DFT results

Calculations on rhombohedral Pt7IrO15F in R3 with B3LYP yield a total magnetic moment of 0.00 μB/formula unit.

Calculations on defect chalcopyrite HgAl2Se4 with HSE06+D3 yield a total spin moment of 0.00 μB per formula unit.

Calculations on Ti2MnPt2CuSn2 in P-4m2 with DFT (r2SCAN) (remark: doubtful; another spin order may be lower) yield a magnetic moment per formula unit of 2.33 μB.

With r2SCAN+rVV10, we obtain for tetragonal LaAlSi in I4_1md a net magnetic moment of 0.00 μB/formula unit.

Calculations on tetragonal MgPt4P in P4/mmm with DFT (r2SCAN) yield a net magnetic moment of 0.00 μB/formula unit.

With r2SCAN+rVV10, we obtain for triclinic Hg5Cd11P32 in P1 a net moment per formula unit of 0.00 μB.

Calculations on Cd8Ru3Nb5O28 in C2 with DFT (r2SCAN) yield a net magnetic moment of 0.00 μB/formula unit.

Calculations on Mn3Si in Fm-3m with MS2 yield a net moment per formula unit of 3.0 μB.